Computed values

orthorhombic NaBeB$_3$O$_6$ [Pna2$_1$], hole transport by r²SCAN with spin–orbit coupling (remark: The holes are so heavy that they may hop rather than move in bands, which the calculation assumes) => highest power factor normalised by the relaxation time at room temperature 6.7 ×10¹⁰ W/(m K² s), highest power factor normalised by the relaxation time at 600 K 6.1 ×10¹⁰ W/(m K² s), highest power factor normalised by the relaxation time at 900 K 5.8 ×10¹⁰ W/(m K² s)